Simulation summary

Within r2SCAN with spin–orbit coupling, ScFe$_2$Ge$_2$ (space group Pbcm) is found to have a MCA constant of 0.049 MJ/m³ and a magneto-crystalline anisotropy energy E$_{MCA}$ of 0.011 meV per magnetic atom.
Within DFT-r2SCAN, CoRhTiSe$_4$ (space group Cm) (remark: elastically unstable) is found to have a D$_{calc}$ of 6.67 g/cm^3.
Within r2SCAN with spin–orbit coupling, holes in the valence band of Rb$_2$PaF$_7$ (space group C2/c) (remark: The holes are so heavy that they may hop rather than move in bands, which the calculation assumes) is found to have a Seebeck coefficient S at T = 600 K and doping concentration 1e+18 cm⁻³ of 791 μV K⁻¹, a Seebeck coefficient S at T = 600 K and doping concentration 1e+19 cm⁻³ of 593 μV K⁻¹, a Seebeck coefficient S at T = 600 K and doping concentration 1e+20 cm⁻³ of 394 μV K⁻¹ and a Seebeck coefficient S at T = 600 K and doping concentration 1e+21 cm⁻³ of 196 μV K⁻¹.
La5RuTe2 (space group Pbam) was studied in r2SCAN+rVV10, where its mean atoms-in-molecules (AIM) charge on La equals 1.02 e, its mean atoms-in-molecules (AIM) charge on Ru equals -2.09 e and its mean atoms-in-molecules (AIM) charge on Te equals -1.51 e.
Within DFT-r2SCAN, CaLa$_5$Pt$_6$ (space group Immm) is found to have an enthalpy of formation of -1.14 eV atom⁻¹.
F on O's site in Bi(HSeO3)(SeO3) (space group Cc) (site 4a at 0.22 0.33 0.62) was studied in r2SCAN+rVV10 with HSE06 band edges (remark: further charges may be stable), where its transition level ε(−1/+1) measured from the VBM equals 2.58 eV and its transition level ε(−1/+1) measured down from the CBM equals 2.30 eV.
Mn2Co2Ni5 (space group C2/m) was studied in DFT-r2SCAN, where its magnetic moment per atom equals 1.61 μB/atom.
Within r2SCAN+rVV10, Er$_2$ZnGe$_4$ (space group Amm2) is found to have a frequency of the lowest Γ-point optical mode of -88 cm-1 and a highest zone-centre vibrational wavenumber excluding the longitudinal-optical (LO) shift of 286 cm-1.
Within DFT-HSE06, ordered ReAl$_{0.5}$Ga$_{0.5}$Si (space group I$\bar{4}$m2, #119) is found to have a calculated band gap of 0.98 eV.
Within DFT-r2SCAN, ScZrZnAl (space group P4mm) is found to have a μ$_{0M}$ of 0.012 T and a spin polarization at E$_F$ of 7 %.
Ca$_2$PdPtGe$_4$ (space group Amm2) was studied in DFT-r2SCAN, where its mean imaginary part of the interband dielectric function from 800 to 2500 nm equals 23.
Within Boltzmann equation in PET-MAD, on a structure that the potential relaxed and DFT didn't, CuIn$_2$PS$_2$ (space group P-4m2) (temperature: 300) is found to have a mean LTC at 300 K (phonon Boltzmann equation, machine-learned force field) of 6.39 W/(m·K), a mean phonon thermal conductivity κ$_{ph}$ at 300 K for isotopically pure material (Boltzmann transport, machine-learned force field) of 6.43 W/(m·K), an average phonon broadening relative to mode frequency at 300 K from the BTE with a machine-learning force field of 1.73 %, a MLIP-BTE fraction of phonon thermal conductivity arising from intermode tunneling at 300 K of 3.45 %, a fraction of the scattering of heat-carrying phonons arising from four-phonon (4ph) processes at 300 K in a Boltzmann transport calculation with a machine learning interatomic potential (MLIP) of 21.1 % and a thermal-conductivity-weighted median phonon mean free path at 300 K from the BTE with a machine-learning interatomic potential of 91.3 nm.
a-HfO$_2$–PbO–SiO$_2$ (65 mol% HfO$_2$, 25 mol% PbO, 10 mol% SiO$_2$) was studied in r2SCAN+rVV10 (remark: a learned potential made the glass; this method failed its lab check; its conductivities tend to be low), where its thermal conductivity at 300 K from Allen-Feldman theory equals 0.602 W/(m·K) and its α(300 K) equals 0.269 mm²/s.
Within DFT-r2SCAN, CaEu$_3$Nb$_2$O$_9$ (space group P-3m1) is found to have a m*$_{DOS}$ (electrons) of 0.74 m0, an effective density of states for electrons at T = 300 K of 1.6e+19 per cm³, a separation between the lowest conduction band and the next one of the same spin of 0.04 eV, an exchange splitting between the conduction band minima of the two spin channels of 0.11 eV, a hole density-of-states effective mass of 32 m0 and an effective DOS N$_v$ (T = 300 K) of 4.6e+21 per cm³.
Within r2SCAN+rVV10, lanthanum(III) telluride (space group Pnma) is found to have a mean atoms-in-molecules (AIM) charge on La of 1.71 e and a mean atoms-in-molecules (AIM) charge on Te of -1.14 e.
the P4$_2$/mnm dititanium nitride (111)/R-3m barium orthovanadate (01-15) interface was studied in r2SCAN+rVV10, where its shortest nearest-neighbor distance across the interface equals 1.90 angstrom and its interface dipole potential step ΔV equals 1.56 eV.
CdZnTe$_2$ (space group P3m1) was studied in r2SCAN with spin–orbit coupling, where its 600 K intrinsic carrier concentration equals 5e+14 per cm³ and its 900 K intrinsic carrier concentration equals 2.8e+16 per cm³.
Within DFT-r2SCAN, Li2InAlSe4 (space group I-4) (remark: without LO-TO splitting) is found to have a top zone-centre optical mode of 362 cm-1.
Within r2SCAN+rVV10, YAsTe (space group Pnma) is found to have a cell volume per atom of 25.1 A^3/atom.
Cu$_2$HgSnSe$_2$Te$_2$ (space group Fmm2) was studied in DFT (LDA), where its enthalpy of formation equals -0.09 eV atom⁻¹.
Within DFT-r2SCAN, Mg$_3$ZnSe$_4$ (space group P4/mmm) is found to have a cell volume per atom of 20.0 A^3/atom.
Within DFT-PBEsol, MgSnAsSb (space group R3m) (remark: without LO-TO splitting) is found to have a top zone-centre optical mode of 306 cm-1.
Ga$_2$Te$_4$S (space group C2/m) was studied in r2SCAN+D3(BJ), where its enthalpy of formation equals -0.21 eV atom⁻¹.
Within DFT-r2SCAN, Hf3MnIr2 (space group Cmmm) is found to have a Hf 5d contribution to N(E$_F$) in states per eV per Hf atom of 0.27, a Mn 3d contribution to N(E$_F$) in states per eV per Mn atom of 0.13 and an Ir 5d contribution to N(E$_F$) in states per eV per Ir atom of 0.23.